| crystal | space group | functional | Ca quadrupolar coupling constant CQ (absolute value) [MHz] | maximum calcium nuclear quadrupole resonance (NQR) frequency [MHz] | main component Vzz of the EFG tensor at Ga [×10²¹ V/m²] | quadrupole asymmetry parameter for gallium | Ga quadrupolar coupling constant CQ (absolute value) [MHz] | maximum gallium nuclear quadrupole resonance (NQR) frequency [MHz] |
|---|---|---|---|---|---|---|---|---|
| NaCa2GaF8 | Cmmm | DFT-r2SCAN | 1.82 | 0.381 | 2.76 | 0.66 | 11.4 | 6.10 |